Hf$_{5}$Zr$_{3}$Ti in P-62m, #189; PBEsol with the coupling to phonons, with spin-orbit coupling; electronic specific heat coefficient γ including spin-orbit coupling 24.90 mJ/(mol K²)
SiSe$_{2}$ (110) on Cu$_{3}$TaSe$_{4}$ (100); r2SCAN+rVV10; shortest interatomic distance across the interface 2.33 Å
AlB2-type tungsten diboride; DFT (PBEsol); D(E) averaged from about 0.4 eV below to about 0.4 eV above E$_{F}$ 0.436 states/eV per atom
Zr$_{11}$Os$_{4}$ in Fm-3m, #225; r2SCAN meta-GGA; avg. Bader charge (Zr) 1.10 e; avg. Bader charge (Os) -3.01 e
Ti8CN2 in C2/m; r2SCAN meta-GGA; E$_{form}$ -0.91 eV atom⁻¹
α-NiS in P63/mmc; r2SCAN meta-GGA; critical temperature for antiferromagnetic order 663 K; magnetic transition temperature (MFA) 777 K; Weiss temperature θ$_{W}$ -509 K; magnon bandwidth 321 meV; maximum magnon velocity 110 km s⁻¹; spin-wave velocity along the slowest direction 82 km s⁻¹ [lab value: Néel temperature 265 K (B8 (NiAs type)), Curie-Weiss temperature -3000 K (β, NiAs type, powder, approximate, fit 300-750 K, magnetic susceptibility)]
GaAl$_{2}$As$_{3}$ in Cc, #9, As on the Ga site ($\mathrm{As_{Ga}}$); DD-RSH-CAM; transition level ε(2+/+) measured from the VBM 0.74 eV; transition level ε(2+/+) measured down from the CBM 1.42 eV; transition level ε(+/0) measured from the VBM 1.15 eV; transition level ε(+/0) measured down from the CBM 1.01 eV; transition level ε(0/−) measured from the VBM 2.10 eV; transition level ε(0/−) measured down from the CBM 0.06 eV
NaSrZnSiC$_{6}$ in R3m, #160; r2SCAN meta-GGA; elastic shear modulus 58 GPa; Young's modulus 144 GPa
CaEu(OH)$_{2}$Br$_{2}$ in P3m1, #156; r2SCAN meta-GGA; electron DOS effective mass 0.24 m0; CB effective density of states at 300 K 2.9e+18 cm^-3; energy offset of the next same-spin conduction band 0.76 eV; ΔE from CBM to opposite-spin CBM 0.13 eV; hole effective mass 20 m0; m$_{dh}$* 13 m0
InCr4S8 in F-43m; r2SCAN + spin-orbit coupling; m$_{orb}$(Cr) for M ∥ a -0.027 Bohr magnetons
Ti$_{5}$Ge$_{4}$ in Pnma, #62; DFT (PBEsol); a-axis resistivity at 300 K 120 micro-ohm cm; ρ$_{b}$(300 K) 120 micro-ohm cm; ρ$_{c}$(300 K) 86 micro-ohm cm
Ba5Si6 in Cmmm; r2SCAN meta-GGA; product of resistivity and electron mean free path along the least favourable axis 124 ×10⁻¹⁶ Ω m²
BaSrVF$_{6}$ in P-31c, #163; r2SCAN+U; electron effective mass m* 0.56 m0
CaCu$_{2}$F$_{11}$ in I4/mcm, #140; r2SCAN meta-GGA; ΔE$_{hull}$ 132 meV/atom; cohesive energy of the solid 3.13 eV atom⁻¹; density ρ 3.30 g/cm^3
MgPtAg in C2/m, #12; r2SCAN meta-GGA; optical dielectric constant (real part, 633 nm) -9.9; imaginary part of the dielectric constant at a wavelength of 633 nm 14
CsTlPb(CO$_{3}$)AtF in R3m, #160; r2SCAN meta-GGA; magnetic moment per atom 0.00 Bohr magnetons per atom
Cu$_{4}$InSn$_{2}$Sb in Pmm2, #25; DFT (PBEsol); Debye temperature derived from elastic moduli 252.4 K
two-layer WAg$_{2}$S$_{4}$; r2SCAN+rVV10 (remark: this method failed a lab check: work of separation); work of separation 0.221 J/m2
Y$_{3}$CuO$_{6}$ in P-1, #2, substitutional Cl impurity at the O site ($\mathrm{Cl_{O}}$), 2i position, fractional coordinates 0.15, 0.29, 0.39; r2SCAN with HSE06 band edges; number of unpaired electrons per defect of charge +1 0.00; number of unpaired electrons per defect of charge 0 1
SrHfTeO$_{6}$ in P-31c, #163; r2SCAN meta-GGA; electron DOS effective mass 0.73 m0; CB effective density of states at 300 K 1.6e+19 cm^-3; gap to the next-higher conduction band 0.09 eV; hole effective mass 4.5 m0; m$_{dh}$* 7.2 m0; N$_{v}$ at 300 K 4.9e+20 cm^-3
InTe (indium monotelluride) in R-3m, #166; r2SCAN+rVV10 with HSE06 band edges; p-type pinning energy E$_{pin}$(p) − E$_{VBM}$ -0.80 eV
Y$_{3}$InN$_{2}$ in P6$_{3}$/mmc, #194; r2SCAN meta-GGA; phonon mean free path at which the normalized cumulative κ$_{L}$ reaches 0.5 (BTE with r2SCAN, T = 300 K) 15.0 nm; four-phonon scattering fraction for heat-carrying modes at 300 K from the Boltzmann transport equation with r2SCAN 9.2 %
Ir$_{3}$Zn in I4/mmm, #139; r2SCAN meta-GGA; optical dielectric constant (real part, 633 nm) -4.9; imaginary part of the dielectric constant at a wavelength of 633 nm 37
Y$_{4}$Ni$_{2}$Ag$_{5}$ in P2/m, #10; r2SCAN meta-GGA; Y 4d projected DOS at the Fermi level (states/eV per Y atom) 1.07; Ni 3d projected DOS at the Fermi level (states/eV per Ni atom) 0.37; Ag 4d projected DOS at the Fermi level (states/eV per Ag atom) 0.047